formula; symmetry; system; measured; method; remark; result
Sc₅Se₅S₂; C2/m; -; -; DFT (r2SCAN); -; "permittivity at 633 nm (ε1) 9.1; permittivity at 633 nm (ε2) 0.79"
full-Heusler Co₂FeAl(110)/orthorhombic CaZrO₃(100) interface; -; -; -; r2SCAN+rVV10 with HSE06 band edges; this method failed a lab check: a barrier's change between two metals on one substrate; "electron barrier 1.66 eV; hole barrier 3.98 eV"
amorphous Ge24Te76; -; -; -; r2SCAN+rVV10; "a learned potential made the glass; this method failed its lab check; its conductivities tend to be low"; "Allen-Feldman thermal conductivity at 300 K 0.123 W/(m K); thermal diffusivity at 300 K 0.110 mm²/s"
GaNi₂Co; P4/mmm; -; -; hybrid DFT (HSE06); doubtful; lowest optical phonon at the zone centre (negative if imaginary) 179.9 cm⁻¹
In₄Cs₄O₇; C2; -; -; r2SCAN+rVV10; -; "change of the mean refractive index with pressure 3.35 10⁻³ per GPa; largest stress-optic coefficient 16.5 per TPa; largest acousto-optic figure of merit for longitudinal sound 5.14 10⁻¹⁵ s³/kg; largest Brillouin figure n⁷p²/ρv 88.6 10⁻⁹ m² s/kg"
VNbC; C2/m; (0 1 0) facet, 6.0 Å slab; -; PET-OMAD-S (machine-learned potential); -; surface energy 3.15 J/m2
Ba5Ta4O15; P-3m1; holes; -; r2SCAN+SOC; -; "Seebeck coefficient at 600 K (doping 1e+18 per cm³) 772 μV/K; Seebeck coefficient at 600 K (doping 1e+19 per cm³) 573 μV/K; Seebeck coefficient at 600 K (doping 1e+20 per cm³) 377 μV/K; Seebeck coefficient at 600 K (doping 1e+21 per cm³) 192 μV/K"
Sc2AlGaN4; C2/m; -; -; DFT (r2SCAN); -; "shortest distance from N to its first shell of neighbours 2.093 Å; longest distance from N to its first shell of neighbours 2.218 Å"
a-SiMgON (30 at.% Si, 7.5 at.% Mg, 52.5 at.% O and 10 at.% N); -; -; -; r2SCAN+rVV10; a learned potential made the glass; "mean Born charge (Mg) 2.03 e; mean Born charge (N) -2.02 e; mean Born charge (O) -1.72 e; mean Born charge (Si) 3.15 e"
Mn5Si3-type Y₅Si₃; -; (101̄1) facet, terminated by half a layer of Y, with Si, Y, YSi, Y, Si and 2 Y beneath; Y5Si3 (P63/mcm): work function 3.5 eV; DFT (r2SCAN); -; work function 3.07 eV
Na3AgO2; Ibam; interstitial Na; -; hybrid DFT (HSE06); -; "transition level above valence band (+1/0) 2.08 eV; transition level below conduction band (+1/0) 0.20 eV"
NaLiB2N2H10; P-1; self-trapped electron; -; DFT (r2SCAN); no self-trapped carrier was found; trapping energy 0.00 eV